| Formula | Symmetry | Case | measured | Functional | Remark | Result |
|---|---|---|---|---|---|---|
| BiB4O6(OH)3 | P-1, #2 | - | - | r2SCAN+rVV10 | - | energy above hull (E_hull) 15 meV atom⁻¹; atomisation energy per atom 5.60 eV per atom; ρ 3.91 g/cm^3; energy of formation including the spin-orbit interaction -2.022 eV per atom |
| TiMn2B2 | I4/mmm, #139 | - | - | r2SCAN meta-GGA | - | N(EF) 0.60 per eV per atom |
| Cd2ZnSe3 | Imm2 | (010) surface, 12.6 Å film | - | GGA-PBEsol | - | surface electron affinity (EA) 4.38 eV |
| K3Li2TlF9 | P-3m1 | - | - | r2SCAN meta-GGA | - | DOS at the Fermi level (SOC included) 0.51 per eV per atom |
| Sc2NiVO6 | R3 | - | - | vdW-DF-cx+U | - | electronic DOS in a window of about ±0.2 eV centered on the Fermi energy 0.405 states/eV per atom; electron spin polarization in an energy window around EF 100 %; largest single-site spin moment (m_max) 1.780 μ_B |
| BiAlRhO6 | P-31c, #163 | - | - | r2SCAN meta-GGA | - | average Bader volume of Bi 13.7 Å³; average Bader volume of Al 3.1 Å³; average Bader volume of Rh 10.4 Å³; average Bader volume of O 12.0 Å³ |
| Sr3NiRh2O9 | P-3m1, #164 | - | - | r2SCAN+U | - | plasma frequency 1.60 eV; rms band velocity at the Fermi level 2.01 ×10⁵ m/s; ρ0λ product 41.7 ×10⁻¹⁶ Ω m²; ωp,min 1.09 eV; max. plasma freq. 1.79 eV; resistivity × MFP along the best axis 33.5 ×10⁻¹⁶ Ω m² |
| Mg2Zn2STe3 | Cm, #8 | - | - | B3LYP | - | theoretical lowest direct band-gap energy E_dir 2.379 eV |
| ordered Bi2Te1.5S1.5 | Pmn21, #31 | +2.25% [010]/[100] shear strain | - | r2SCAN+D3(BJ) | - | lowest optical phonon frequency at Γ (imaginary shown as negative) 12.98 1/cm |
| Au4InP10 | R3m | - | - | r2SCAN meta-GGA | - | N(EF) 0.32 per eV per atom |
| CaIrZn4 | Pmma, #51 | Mössbauer hyperfine parameters of 193Ir | - | r2SCAN meta-GGA | - | Ir Mössbauer shift δ (w.r.t. Ir metal) 0.55 mm/s |
| Ce2Ru2In3 | Pnma, #62 | - | - | r2SCAN meta-GGA | - | net magnetization 0.00 μB/atom |
| C18H4F10N2O | P1 | - | - | r2SCAN+rVV10 | - | energy above hull (E_hull) 379 meV atom⁻¹; atomisation energy per atom 5.35 eV per atom; ρ 1.96 g/cm^3 |
| cubic AlAs(110) with a cubic FeNi3(110) overlayer | - | - | - | r2SCAN+rVV10 | this method failed a lab check: work of separation | interface separation energy 2.55 J/m² |
| AlSiO3 | P-31m | (10-10) surface | - | HSE06, as a correction to r2SCAN+rVV10 | - | surface IP (HSE06) 6.86 eV; E_vac − EC (HSE06) 0.02 eV |
| Ba2Pd(OH)6 | P21/c, #14 | - | - | r2SCAN shifted to the HSE06 gap | - | RI (long-wavelength limit) 1.79; ion-clamped dielectric constant 3.19; refractive index at a wavelength of 589 nm 1.81; zero-frequency electronic birefringence Δn(0) 0.049; birefringence at 589 nm 0.055; Abbe value 41 |
| melt-quenched amorphous Si–Zr–O–N (30.8 at.% Si, 8.2 at.% Zr, 26.8 at.% O and 34.1 at.% N) | - | - | - | r2SCAN with HSE06's shift | a learned potential made the glass | theoretical Tauc gap 3.533 eV; refractive index (633 nm) 1.996 |
| BaYCuTe2S | Cmcm, #63 | - | - | r2SCAN with spin–orbit coupling | The undoped crystal's own electrons and holes change the coefficient by 10 μV/K or more up to 10¹⁹ per cm³ at 900 K, and the second set's often at heavier doping and lower temperature too. Those values hang on the gap, and on giving electrons and holes the same relaxation time. r2SCAN usually makes a gap too narrow. HSE06 gives these bands a gap of 1.06 eV | relaxation-time-normalized electrical conductivity of the undoped crystal at 600 K 0.0044 ×10¹⁸ per Ω m s; relaxation-time-normalized electrical conductivity of the undoped crystal at 900 K 0.076 ×10¹⁸ per Ω m s |
| MgMnSi | P4/nmm, #129 | - | - | DFT-LDA | - | net magnetization 0.66 μB/atom |
| GeSi3 | R3m | +1.6% biaxial strain in the (0001) plane | - | vdW-DF3-opt1 | - | strain energy 6.517 meV atom⁻¹; average of the two in-plane principal stresses (tension taken as positive) 3.067 GPa |
| Ca2CeHfN4 | P2/m | - | - | HSE06 hybrid DFT | - | theoretical band gap 1.77 eV |
| C-type Y2O3 | - | (Ca_Y–V_Y) defect complex | - | PBE0 | the host may rearrange around Ca_Y–v_Y(0); the host may rearrange around Ca_Y–v_Y(-1) | transition level ε(0/1-) measured from the VBM 1.51 eV |
| Bi2Pd3O8 | C2/m | - | - | r2SCAN shifted to the HSE06 gap | - | theoretical excess of the optical onset over the energy gap 0.36 eV; absorption threshold for vertical transitions at α = 10 μm⁻¹ 2.06 eV; α at 589 nm (direct transitions only) 13 per μm; photovoltaic efficiency limit of a 0.5 μm film from direct optical transitions 21.9 % |
| TiTaGe | Pmmn | - | - | PET-OMAD-S (machine-learned potential) | - | mean atomic volume 16.7 Å³/atom |
| La6CoIn | C2/m, #12 | - | - | r2SCAN meta-GGA | - | net magnetization 0.00 μB/atom |
| Sr6MgIn | I4/mmm, #139 | - | - | r2SCAN meta-GGA | - | theoretical band gap 0.00 eV |
| Na3Li2Br3Cl2 | I4/mmm, #139 | - | - | r2SCAN+rVV10 | - | mean atomic volume 23.8 Å³/atom |
| InGaSeS2 | R-3m, #166 | - | - | HSE06+D3 | - | theoretical band gap 2.04 eV |
| 2H-AgInO2 | P63/mmc, #194 | - | - | HSE06 with spin–orbit coupling | - | σaa/τ at zero doping and T = 900 K 0.00063 ×10¹⁸ per Ω m s; σc/τ (undoped, 900 K) 0.00078 ×10¹⁸ per Ω m s |
| La2W3O12 | C2/c, #15 | - | formation enthalpy = -4540 kJ/mol, or -2.768 eV/atom | r2SCAN meta-GGA | - | formation energy -2.87 eV per atom |
| ZrSn2S2Se4 | P-3m1, #164 | - | - | r2SCAN+rVV10 | - | lowest optical phonon frequency at Γ (imaginary shown as negative) 21.27 1/cm |
| Sr10CuRu4O20 | I4/m, #87 | - | - | r2SCAN meta-GGA | - | energy above hull (E_hull) 0.0 meV atom⁻¹; atomisation energy per atom 5.30 eV per atom; ρ 5.75 g/cm^3 |